Simulation summary

When Pb5ZrTi4O15 in Cmm2, #35 is calculated with DFT (r2SCAN), the phonon contribution to the entropy (T = 50 K) is 78 J/(mol K), the phonon contribution to the entropy (T = 100 K) is 205 J/(mol K), the phonon contribution to the entropy (T = 200 K) is 442 J/(mol K), the phonon contribution to the entropy (T = 298 K) is 628 J/(mol K), the phonon contribution to the entropy (T = 600 K) is 1015 J/(mol K) and the phonon contribution to the entropy (T = 1000 K) is 1322 J/(mol K).

We ran DFT (r2SCAN) on Sc3AlO6 in R-3, #148 and found that its phonon contribution to the entropy (T = 50 K) is 3 J/(mol K), its phonon contribution to the entropy (T = 100 K) is 19 J/(mol K), its phonon contribution to the entropy (T = 200 K) is 80 J/(mol K), its phonon contribution to the entropy (T = 298 K) is 143 J/(mol K), its phonon contribution to the entropy (T = 600 K) is 288 J/(mol K) and its phonon contribution to the entropy (T = 1000 K) is 409 J/(mol K).

We ran r2SCAN+rVV10 on CuMgInTe3 in Cm and found that its phonon contribution to the entropy (T = 50 K) is 47.4 J/(mol K), its phonon contribution to the entropy (T = 100 K) is 108.0 J/(mol K), its phonon contribution to the entropy (T = 200 K) is 195.0 J/(mol K), its phonon contribution to the entropy (T = 298 K) is 250.8 J/(mol K), its phonon contribution to the entropy (T = 600 K) is 353.4 J/(mol K) and its phonon contribution to the entropy (T = 1000 K) is 429.0 J/(mol K).

When SrRuO3 in C2/m, #12 is calculated with DFT (r2SCAN), the phonon contribution to the entropy (T = 50 K) is 5.5 J/(mol K), the phonon contribution to the entropy (T = 100 K) is 22.0 J/(mol K), the phonon contribution to the entropy (T = 200 K) is 61.0 J/(mol K), the phonon contribution to the entropy (T = 298 K) is 95.0 J/(mol K), the phonon contribution to the entropy (T = 600 K) is 170.5 J/(mol K) and the phonon contribution to the entropy (T = 1000 K) is 231.5 J/(mol K).

When ordered Sr0.75Ca0.25Se in Cmmm, #65 is calculated with r2SCAN+rVV10, the phonon contribution to the entropy (T = 50 K) is 9.0 J/(mol K), the phonon contribution to the entropy (T = 100 K) is 29.2 J/(mol K), the phonon contribution to the entropy (T = 200 K) is 58.6 J/(mol K), the phonon contribution to the entropy (T = 298 K) is 77.6 J/(mol K), the phonon contribution to the entropy (T = 600 K) is 111.8 J/(mol K) and the phonon contribution to the entropy (T = 1000 K) is 137.2 J/(mol K).

We ran r2SCAN+U on Ba2YFeO5 in P2_1/c, #14 and found that its phonon contribution to the entropy (T = 50 K) is 25.2 J/(mol K), its phonon contribution to the entropy (T = 100 K) is 76.5 J/(mol K), its phonon contribution to the entropy (T = 200 K) is 170.1 J/(mol K), its phonon contribution to the entropy (T = 298 K) is 241.2 J/(mol K), its phonon contribution to the entropy (T = 600 K) is 383.4 J/(mol K) and its phonon contribution to the entropy (T = 1000 K) is 494.1 J/(mol K).

We ran r2SCAN+rVV10 on Ba5P9 in Fdd2, #43 and found that its phonon contribution to the entropy (T = 50 K) is 78 J/(mol K), its phonon contribution to the entropy (T = 100 K) is 200 J/(mol K), its phonon contribution to the entropy (T = 200 K) is 379 J/(mol K), its phonon contribution to the entropy (T = 298 K) is 503 J/(mol K), its phonon contribution to the entropy (T = 600 K) is 735 J/(mol K) and its phonon contribution to the entropy (T = 1000 K) is 911 J/(mol K).

When TaVO4 in P2_1/c, #14 is calculated with r2SCAN+U, the phonon contribution to the entropy (T = 50 K) is 6.0 J/(mol K), the phonon contribution to the entropy (T = 100 K) is 23.4 J/(mol K), the phonon contribution to the entropy (T = 200 K) is 67.8 J/(mol K), the phonon contribution to the entropy (T = 298 K) is 107.4 J/(mol K), the phonon contribution to the entropy (T = 600 K) is 196.2 J/(mol K) and the phonon contribution to the entropy (T = 1000 K) is 268.8 J/(mol K).

When SnHPO4 in P2_1/c, #14 is calculated with r2SCAN+rVV10, the phonon contribution to the entropy (T = 50 K) is 14.0 J/(mol K), the phonon contribution to the entropy (T = 100 K) is 40.6 J/(mol K), the phonon contribution to the entropy (T = 200 K) is 88.2 J/(mol K), the phonon contribution to the entropy (T = 298 K) is 126.7 J/(mol K), the phonon contribution to the entropy (T = 600 K) is 214.2 J/(mol K) and the phonon contribution to the entropy (T = 1000 K) is 291.2 J/(mol K).

We ran DFT (r2SCAN) on hexagonal delafossite CuScO2 and found that its phonon contribution to the entropy (T = 50 K) is 8.4 J/(mol K), its phonon contribution to the entropy (T = 100 K) is 25.2 J/(mol K), its phonon contribution to the entropy (T = 200 K) is 58.4 J/(mol K), its phonon contribution to the entropy (T = 298 K) is 86.8 J/(mol K), its phonon contribution to the entropy (T = 600 K) is 147.6 J/(mol K) and its phonon contribution to the entropy (T = 1000 K) is 196.4 J/(mol K).

When Bi2MnTiO6 in R3, #146 is calculated with r2SCAN+U, the phonon contribution to the entropy (T = 50 K) is 27 J/(mol K), the phonon contribution to the entropy (T = 100 K) is 75 J/(mol K), the phonon contribution to the entropy (T = 200 K) is 168 J/(mol K), the phonon contribution to the entropy (T = 298 K) is 243 J/(mol K), the phonon contribution to the entropy (T = 600 K) is 400 J/(mol K) and the phonon contribution to the entropy (T = 1000 K) is 523 J/(mol K).

When Bi2OF4 in C2/c, #15 is calculated with r2SCAN+rVV10, the phonon contribution to the entropy (T = 50 K) is 23.1 J/(mol K), the phonon contribution to the entropy (T = 100 K) is 66.5 J/(mol K), the phonon contribution to the entropy (T = 200 K) is 144.9 J/(mol K), the phonon contribution to the entropy (T = 298 K) is 203.0 J/(mol K), the phonon contribution to the entropy (T = 600 K) is 317.1 J/(mol K) and the phonon contribution to the entropy (T = 1000 K) is 404.6 J/(mol K).